Computed values

At the r2SCAN+rVV10 level, La4Bi2N2S (C2/m, monoclinic) shows a ΔE_hull of 25 meV/atom, a cohesive energy (E_coh) of 5.47 eV per atom, a DOS(EF) of 0.22 per eV per atom, a Sommerfeld constant without mass enhancement of 4.59 mJ/(mol K²), a volumetric mass density of 6.89 g/cm³ and a spin-orbit-corrected formation energy per atom of -1.627 eV per atom. According to r2SCAN, Ba2MgAgZn2 (Ibam, orthorhombic) has a ΔE_hull of 68 meV/atom, a cohesive energy (E_coh) of 2.09 eV per atom, a DOS(EF) of 0.71 per eV per atom, a Sommerfeld constant without mass enhancement of 10.02 mJ/(mol K²) and a volumetric mass density of 4.96 g/cm³. At the PBEsol+DMFT level, SrRhNiBiSb (P4/nmm, tetragonal) (+2.25% shear strain between [100] and [001]) shows a Sommerfeld coefficient γ of 8.835 mJ/(mol K²). At the r2SCAN level, KNa2BN2 (I4/mmm) shows a phonon contribution to the entropy (T = 50 K) of 12.6 J/(mol K), a phonon contribution to the entropy (T = 100 K) of 43.8 J/(mol K), a phonon contribution to the entropy (T = 200 K) of 102.6 J/(mol K), a phonon contribution to the entropy (T = 298 K) of 146.4 J/(mol K), a phonon contribution to the entropy (T = 600 K) of 235.2 J/(mol K) and a phonon contribution to the entropy (T = 1000 K) of 306.6 J/(mol K). At the r2SCAN level, TaIrCu (Imm2, orthorhombic) shows a ΔE_hull of 46 meV/atom, a cohesive energy (E_coh) of 6.71 eV per atom, a DOS(EF) of 0.50 per eV per atom, a Sommerfeld constant without mass enhancement of 3.51 mJ/(mol K²), a volumetric mass density of 16.63 g/cm³ and a spin-orbit-corrected formation energy per atom of -0.391 eV per atom. According to r2SCAN, InGa3P2Sb2 (P-4m2, tetragonal) has a lowest optical-branch frequency at the BZ center (negative for an imaginary mode) of 42.40 cm-1, an αV/3 (300 K) of 6.114 ×10⁻⁶ K⁻¹, a Grüneisen parameter at room temperature of 0.775, a CP(T = 300 K) of 185.68 J/(mol K) and a third-law entropy at 298.15 K of 269.36 J/(mol K). At the PET-OMAD-S (machine-learned potential) level, Ga2SbBi (P-4m2) shows a third-law entropy at 298.15 K of 172.44 J/(mol K). According to r2SCAN+rVV10, NiPdAu2Bi6 (P21/c, monoclinic) has a ΔE_hull of 52 meV/atom, a cohesive energy (E_coh) of 3.25 eV per atom, a DOS(EF) of 0.46 per eV per atom, a Sommerfeld constant without mass enhancement of 10.9 mJ/(mol K²), a volumetric mass density of 12.25 g/cm³ and a spin-orbit-corrected formation energy per atom of 0.031 eV per atom. According to r2SCAN+rVV10, DyCo(CN)6·4H2O (Cmcm, orthorhombic) has a phonon contribution to the entropy (T = 50 K) of 36 J/(mol K), a phonon contribution to the entropy (T = 100 K) of 117 J/(mol K), a phonon contribution to the entropy (T = 200 K) of 281 J/(mol K), a phonon contribution to the entropy (T = 298 K) of 419 J/(mol K), a phonon contribution to the entropy (T = 600 K) of 723 J/(mol K) and a phonon contribution to the entropy (T = 1000 K) of 985 J/(mol K). According to PBEsol+DMFT, LaRhAsO (P4/nmm, tetragonal) has a Sommerfeld coefficient γ of 8.140 mJ/(mol K²). According to r2SCAN, rhombohedral cesium lead fluoride (CsPbF3) has a constant-volume heat capacity at 50 K of 61.0 J/(mol K), a constant-volume heat capacity at 100 K of 93.0 J/(mol K), a constant-volume heat capacity at 200 K of 113.0 J/(mol K), a constant-volume heat capacity at 298 K of 119.0 J/(mol K), a constant-volume heat capacity at 600 K of 123.0 J/(mol K) and a constant-volume heat capacity at 1000 K of 124.0 J/(mol K). At the r2SCAN+DMFT at 600 K with a fixed double counting level, NdNiGe2 (Cmcm) (remark: 4f levels left out) shows a magnetic-ion PDOS normalized to the total DOS at the poorer DMFT gap edge (0 when the gap is absent or determined by a wide band) of 0.00 % and an electronic heat capacity coefficient by DMFT of 4.4 mJ/(mol K²). According to PBEsol+DMFT, PtNi (R-3m) (+1% biaxial strain in the (11-20) plane) has a Sommerfeld coefficient γ of 25.08 mJ/(mol K²). In experiments on unstrained Pt0.5Ni0.5 (alloy, disordered fcc, Fm-3m), the Sommerfeld coefficient is 12.81 mJ/(mol K²) (polycrystal, disordered, low-temperature specific heat). At the r2SCAN level, CaIr5P2 (Immm, orthorhombic) shows a ΔE_hull of 58 meV/atom, a cohesive energy (E_coh) of 6.15 eV per atom, a DOS(EF) of 0.49 per eV per atom, a Sommerfeld constant without mass enhancement of 9.28 mJ/(mol K²), a volumetric mass density of 14.24 g/cm³ and a spin-orbit-corrected formation energy per atom of -0.569 eV per atom. According to PBEsol+DMFT, Mn2GeSn (P4/mmm, tetragonal) (on the lattice of Mn2GeAl) has a Sommerfeld coefficient γ of 20.116 mJ/(mol K²). According to r2SCAN, harmonic, at constant volume, Sc7Sn3N2 (I4/mmm) has a Cv (r2SCAN, harmonic, T = 298 K) of 266 J/(mol K). At the r2SCAN level, La5Sn3N (C2/m, monoclinic) shows a ΔE_hull of 7 meV/atom, a cohesive energy (E_coh) of 4.86 eV per atom, a DOS(EF) of 0.27 per eV per atom, a Sommerfeld constant without mass enhancement of 5.67 mJ/(mol K²), a volumetric mass density of 6.62 g/cm³ and a spin-orbit-corrected formation energy per atom of -1.065 eV per atom. According to r2SCAN+rVV10, SrFeP (P4/nmm, tetragonal) has a ΔE_hull of 136 meV/atom, a cohesive energy (E_coh) of 4.21 eV per atom, a DOS(EF) of 0.46 per eV per atom, a Sommerfeld constant without mass enhancement of 3.27 mJ/(mol K²) and a volumetric mass density of 4.27 g/cm³. According to r2SCAN+rVV10, La3PS2 (Immm, orthorhombic) has a ΔE_hull of 0.0 meV/atom, a cohesive energy (E_coh) of 6.03 eV per atom, a DOS(EF) of 0.41 per eV per atom, a Sommerfeld constant without mass enhancement of 5.82 mJ/(mol K²) and a volumetric mass density of 5.44 g/cm³. At the r2SCAN level, Hf6Pd7Al16 (Fm-3m) shows a phonon contribution to the entropy (T = 50 K) of 67 J/(mol K), a phonon contribution to the entropy (T = 100 K) of 244 J/(mol K), a phonon contribution to the entropy (T = 200 K) of 580 J/(mol K), a phonon contribution to the entropy (T = 298 K) of 826 J/(mol K), a phonon contribution to the entropy (T = 600 K) of 1305 J/(mol K) and a phonon contribution to the entropy (T = 1000 K) of 1670 J/(mol K). At the r2SCAN+U level, LaNiO3 (R-3c) shows a specific heat (300 K) of 0.431 J/g·K and an electronic specific heat Cel of 0.5 J/(mol K). According to r2SCAN, ZnSiTeO6 (P-31c) has a phonon contribution to the entropy (T = 50 K) of 6.3 J/(mol K), a phonon contribution to the entropy (T = 100 K) of 28.8 J/(mol K), a phonon contribution to the entropy (T = 200 K) of 81.9 J/(mol K), a phonon contribution to the entropy (T = 298 K) of 133.2 J/(mol K), a phonon contribution to the entropy (T = 600 K) of 258.3 J/(mol K) and a phonon contribution to the entropy (T = 1000 K) of 365.4 J/(mol K). At the PBEsol+DMFT level, infinite-layer LaNiO2 (at 10 GPa) shows a Sommerfeld coefficient γ of 24.628 mJ/(mol K²). At the PBEsol+DMFT level, the (100) surface of Co4Ni5 (I4/mmm, tetragonal) (3.7 Å film) shows a Sommerfeld coefficient γ of 315.54 mJ/(mol K²).